Simulation summary

Sc6TaO12 (space group R-3) was studied in r2SCAN meta-GGA, where its net spin moment (with spin-orbit coupling) equals 0.99 μB per formula unit.
Within r2SCAN meta-GGA, Pd14CuSn (space group Amm2) is found to have a net spin moment (with spin-orbit coupling) of 2.10 μB per formula unit.